Computed values

According to r²SCAN+U, Li2Cu5Si4O14 (space group P-1) has a net spin moment of 0.00 μB/atom. According to r2SCAN, ScWB4 (space group P6/mmm) has an average Bader volume of Sc of 9.2 Å³, an average Bader volume of W of 12.1 Å³ and an average Bader volume of B of 8.4 Å³. At the r2SCAN level, Nb$_{6}$MoSn (space group Pm$\bar{3}$) shows a V$_{zz}$ at the Nb nucleus of -11.1 ×10²¹ V/m², a η$_{Q}$(Nb) of 0.82, a magnitude of the Nb quadrupole coupling constant of 85.8 MHz, a frequency of the uppermost Nb NQR line of 13.5 MHz, a V$_{zz}$ at the Mo nucleus of 0.00 ×10²¹ V/m² and a V$_{zz}$ at the Sn nucleus of 0.00 ×10²¹ V/m². According to r2SCAN, Y$_{2}$NiRu$_{3}$ (space group R$\bar{3}$m) has a plasma frequency of 3.4 eV, an RMS Fermi speed of 0.42 ×10⁶ m/s, a total density of states at E$_{F}$ (spin up + spin down) of 0.43 per eV per atom, a λ$_{ep}$ of 0.50, a transport electron-phonon coupling constant of 0.40 and a phonon energy at 50% of the integrated transport EPC strength λ$_{tr}$ of 15 meV. According to r2SCAN, Ru$_{2}$Pt (space group P$\bar{6}$2m) (constrained to the Ru$_{2}$Ni lattice) has a resistivity ρ at 300 K of 15.4 micro-ohm cm. According to HISS, RuSn (space group P6$_{3}$/mmc) has a lowest optical-branch frequency at the BZ center (negative for an imaginary mode) of -31.70 1/cm. According to dielectric-dependent PBE0, amorphous Al0.7Nb0.3O1.8 on GaN (remark: a learned potential made the glass) has a calculated insulator bandgap E$_{g}$ of 5.99 eV. According to DD-RSH-CAM with spin-orbit coupling, ZnSc$_{2}$O$_{4}$ (space group Pnma) has a calculated energy by which the lowest direct gap exceeds the band gap with the DD-RSH-CAM functional of 0.08 eV. At the r²SCAN+rVV10 level, KTl2VSe4 (space group I-42m) shows an in-plane (ab) hole effective mass of 0.62 mₑ and a hole mass parallel to the c-axis of 0.96 mₑ. At the r²SCAN+U+rVV10 level, CoO2 (space group C2/m) shows a CBM effective mass of 4.30 mₑ. According to r2SCAN, La$_{5}$Mg$_{3}$ (space group Cmmm) has a 5d orbital population per La atom (occupied states) of 2.6, a centre of gravity of the occupied La 5d states with respect to the Fermi energy of -1.00 eV, a 4f orbital population per La atom (occupied states) of 0.1 and a centre of gravity of the occupied La 4f states with respect to the Fermi energy of -0.59 eV. According to rMS-RPBEl, Pd$_{4}$Ag$_{2}$AlZn (space group P4/mmm) has a density of electronic states g(E) within roughly 0.2 eV on either side of the Fermi level of 0.262 states/eV per atom. At the r²SCAN+rVV10 level, the monoclinic MoO$_{2}$(10$\bar{1}$)/HfSe$_{3}$(001) interface shows a minimum distance across the interface d$_{min}$ of 3.18 angstrom and an interface dipole of 0.67 eV. According to r2SCAN, Y$_{4}$PdIn$_{3}$ (space group P4/mmm) (remark: metallic, and in good metals electrons carry most of the heat) has a bulk-to-shear modulus ratio of 2.41, a longitudinal speed of sound of 4.00 km s⁻¹, a transverse wave speed c$_{T}$ of 2.07 km s⁻¹, an average elastic wave velocity v$_{m}$ of 2.31 km s⁻¹, a T$_{D}$ of 235 K and a minimum lattice thermal conductivity of 0.53 W m-1 K-1. At the r²SCAN+rVV10 level, Cu2MgSnTe4 (space group I-4) shows an average phonon frequency of 130 1/cm, a Debye temperature θ$_{D}$ from the average phonon frequency of 250 K, a widest phononic band gap of 58 1/cm, a ZPVE of 24.2 meV/atom and an isochoric specific heat capacity (298 K) of 0.245 J/g·K. At the r²SCAN with spin–orbit coupling level, CaMg$_{5}$Bi$_{4}$ (space group P$\bar{3}$m1) (remark: The undoped crystal's own electrons and holes change the coefficient by 10 μV/K or more up to 10¹⁹ per cm³ at 300 K, up to 10²⁰ at 600 K and up to 10²⁰ at 900 K, and the second set's often at heavier doping and lower temperature too. Those values, of which some even have their sign reversed, hang on the gap, and on giving electrons and holes the same relaxation time. r2SCAN usually makes a gap too narrow. HSE06 gives these bands no gap) shows a Seebeck coefficient α at 300 K without doping of -57 μV K⁻¹, a Seebeck coefficient α at 600 K without doping of -77 μV K⁻¹ and a Seebeck coefficient α at 900 K without doping of -79 μV K⁻¹. At the r2SCAN level, LaYSc$_{2}$Au$_{4}$Si$_{4}$ (space group C2/m) shows a density of electronic states g(E) within roughly 0.4 eV on either side of the Fermi level of 0.428 states/eV per atom. At the r²SCAN+U level, the (100) Mg$_{2}$GeO$_{4}$ surface (space group Fd$\bar{3}$m) shows a surface ionization potential of 7.69 eV. At the r²SCAN+rVV10 level, ML antimonene on a Mo(110) electrode shows an unrelaxed W$_{sep}$ of 1.79 J/m^2, a vertical separation d$_{z}$ at the interface of 2.52 angstrom, a work function Φ of the contact of 4.63 eV and a change in vacuum level upon adsorption of the 2D material of -0.288 eV. According to r²SCAN+rVV10, the Hf$_{3}$Ge$_{2}$(100)/BeS(110) interface (remark: this method failed a lab check: work of separation) has an ideal work of separation of 1.20 J/m^2. According to r²SCAN+D4, Th$_{2}$C (space group R$\bar{3}$m) has a crystallographic density D$_{x}$ of 10.72 g/cm³. According to r²SCAN+rVV10 shifted to the HSE06 gap, Tl$_{2}$Ag$_{2}$ZrSe$_{4}$ (space group C2/m) has a calculated excess of the optical onset over the energy gap of 0.22 eV, a threshold energy for direct absorption of 10 per micrometer of 2.11 eV, an absorption coefficient at 589 nm from direct transitions of 9.8 per μm and a theoretical maximum power conversion efficiency of a 0.5 μm thick solar cell from direct absorption of 23.6 %. At the r2SCAN level, SrMgZrPt$_{2}$ (space group I$\bar{4}$m2) shows a calculated energy band gap of 0.00 eV. At the r²SCAN+rVV10 level, C20H20I3N4O2Re (space group P-1) shows a bulk-to-shear modulus ratio of 2.81, a longitudinal speed of sound of 2.50 km s⁻¹, a transverse wave speed c$_{T}$ of 1.23 km s⁻¹, an average elastic wave velocity v$_{m}$ of 1.38 km s⁻¹, a T$_{D}$ of 177 K and a minimum lattice thermal conductivity of 0.51 W m-1 K-1.